FeBrI (space group R3m, #160)
functional: rev-vdW-DF2
unit cell volume (hexagonal axes, Z = 3): 244.5 Å³